First-principles data

Compound  Space group  System  Functional  Remark  Result
tetragonal ordered CdTe0.2S0.8  No. 119  -  r2SCAN+rVV10  -  minimum cadmium–sulfur bond distance d_min 2.54 Å; minimum cadmium–tellurium bond distance d_min 2.78 Å
Cs2ZnO2  P21/c  -  DFT (r2SCAN)  -  splitting of the top two valence bands 0.00 eV
hexagonal ScTe (20-21) surface  No. 194  -  DFT (r2SCAN)  -  surface formation energy 0.63 J m-2
Ga3VO6  C2/m  -  r2SCAN+U  -  average volume per atom 10.3 A^3/atom
orthorhombic Ca7VN6  No. 60  -  hybrid DFT (HSE06)  -  calculated E_g^dir 0.76 eV
tetragonal Cs9InO4  No. 140  inner-shell 3d electrons of In atoms, reference: indium, in space group 139  DFT (r2SCAN)  -  core-electron binding energy (CEBE) measured from the Fermi level 444.15 eV; core-level shift 0.25 eV; initial-state contribution to the core-level shift -0.86 eV; relaxation contribution to the binding energy shift 1.11 eV
monoclinic AlH2P3O10·2H2O  No. 13  -  r2SCAN+rVV10  -  effective hole mass along a direction tilted 3° from the c axis 2.2 m_0; m_h* along b 4.9 m_0; m_h* (3° from a*) 25 m_0
rhombohedral YCuSc4S8  No. 160  -  DFT (r2SCAN)  -  conduction-band Fröhlich electron–phonon coupling constant 1.13; electron polaron binding energy E_p 49 meV; electron-polaron mass m_pol 0.92 m_0; hole Fröhlich coupling constant 2.09; h⁺ polaron binding energy 92 meV; polaron-renormalised hole mass 4.2 m_0
orthorhombic EuAg2SiS4  No. 23  -  hybrid DFT (HSE06)  -  calculated E_g^dir 1.88 eV
TiRhCoSn  F-43m  In substituting for Sn, 1 in 8  DFT (r2SCAN)  not the ground state  substitution energy 0.16 eV
monoclinic PtAg2Au4  No. 12  -  DFT (r2SCAN)  -  absorption cross section per unit volume of a small sphere in water from 400 to 700 nm 24 μm²/μm³; absorption cross section per unit volume of a small sphere in water from 700 to 1350 nm 4.0 μm²/μm³
half-Heusler MgCuSb  F-43m  -  DFT (r2SCAN)  -  average second-order on-site IFC of Mg atoms 65 N/m; average second-order on-site IFC of Cu atoms 87 N/m; average second-order on-site IFC of Sb atoms 122 N/m
tetragonal Sc2FePd  No. 123  -  DFT (r2SCAN)  -  unscreened free-carrier plasma energy ħω_p 5.27 eV; smallest eigenvalue of the unscreened plasma frequency tensor 4.74 eV; lowest plasmon frequency 11.52 eV; plasmonic quality factor −ε_1/ε_2 at 633 nm 0.38; percentage of solar radiation absorbed by an opaque slab 41 %; luminous transmittance T_lum for a 10 nm thin film 36 %
orthorhombic ordered PtGa0.5Al1.5  No. 26  -  DFT (r2SCAN)  -  hyperbolic spectral bandwidth Δ(ħω) 0.00 eV; average interband ε₂ between 800 and 2500 nm 31
monoclinic Ba2CuAgCd2S5  No. 8  ε_biax = +2.25% in the (001) plane, all other strains zero  DFT (r2SCAN)  -  lowest ω_opt(Γ) (< 0 if imaginary) 41.54 cm-1
orthorhombic BaMgF4(010) on cubic AlAs(110)  -  -  r2SCAN+rVV10  -  interface separation energy 0.864 J m-2; d_min (film–substrate) 1.89 Å; interface dipole barrier -1.83 eV
a-Nb2O5-TiO2-La2O3 (molar ratio 40.2:42.5:17.3)  -  -  r2SCAN+rVV10  a learned potential made the glass  mass density ρ_m 4.84 g/cm³
tetragonal ordered BeSn0.5Si0.5Sb2  No. 82  -  MS1  doubtful: the gap is so narrow that the bands may be inverted  directionally averaged hole effective mass (harmonic mean) 0.161 m_0
monoclinic HfO2  No. 14  Ti–Si complex (TiHf–SiHf)  hybrid DFT (HSE06)  Si_Hf–Ti_Hf(-4) may not be converged; shallow levels aren't counted  most negative thermodynamically stable charge state -4 e
NaMgPdCl6  C2/c  -  DFT (r2SCAN)  -  distance to the convex hull 31 meV/atom; cohesive energy (E_coh) 3.06 eV per atom; crystallographic density D_x 2.87 g/cm³
monoclinic ordered GaTe0.25Se0.25S0.5  No. 6  2D sheet, 1-layer slab  rVV10  -  enthalpy of formation -0.51 eV per atom
hexagonal Zr6CuSe2  No. 189  -  DFT (r2SCAN)  -  unscreened free-carrier plasma energy ħω_p 2.28 eV; smallest eigenvalue of the unscreened plasma frequency tensor 1.52 eV; lowest plasmon frequency 18.38 eV; percentage of solar radiation absorbed by an opaque slab 42 %; luminous transmittance T_lum for a 10 nm thin film 21 %; hyperbolic spectral bandwidth Δ(ħω) 0.00 eV
KBaHgAs  F-43m  -  r2SCAN+rVV10  -  enthalpy of formation -0.78 eV per atom
trigonal Na2ThF6  No. 150  -  DFT (r2SCAN)  -  maximum polar-mode LO frequency ω_LO 475 cm-1